Calculated properties

With r2SCAN, we obtain for Tl₂ThTeO₆ [Fm3̄m] a nearest neighbours (Te–O) of 1.94 Å, a nearest neighbours (Th–O) of 2.31 Å and a nearest neighbours (Tl–O) of 3.01 Å.

Calculations on Cs₂NaGdP₂ [Ibam] with r2SCAN+rVV10 yield a nearest neighbours (Gd–P) of 2.77 Å, a nearest neighbours (Na–P) of 3.00 Å and a nearest neighbours (Cs–P) of 3.62 Å.

With r2SCAN, we obtain for Y12InGa7 [I4/mcm] a nearest neighbours (Ga–Ga) of 2.83 Å, a nearest neighbours (Y–Ga) of 2.93 Å and a nearest neighbours (Y–In) of 3.28 Å.

Calculations on Zr₁₀MnBi₅ [I422] with r2SCAN yield a nearest neighbours (Mn–Bi) of 2.83 Å, a nearest neighbours (Zr–Zr) of 2.83 Å, a nearest neighbours (Zr–Mn) of 2.96 Å and a nearest neighbours (Zr–Bi) of 3.00 Å.

Calculations on BaAuSbTe₃ [P2₁/m] with r2SCAN+rVV10 yield a nearest neighbours (Au–Au) of 2.88 Å, a nearest neighbours (Au–Te) of 2.88 Å, a nearest neighbours (Sb–Te) of 3.00 Å and a nearest neighbours (Ba–Te) of 3.47 Å.

Calculations on Mg₃N₂ [P6₃/mmc] with r2SCAN yield a nearest neighbours (Mg–N) of 2.00 Å.

Calculations on Cs₄CmO₅ [I4] with r2SCAN yield a nearest neighbours (Cm–O) of 2.04 Å and a nearest neighbours (Cs–O) of 2.93 Å.

Calculations on Nb₃SnB₂ [P6₃/mmc] with r2SCAN yield a nearest neighbours (Nb–B) of 2.24 Å and a nearest neighbours (Nb–Sn) of 2.96 Å.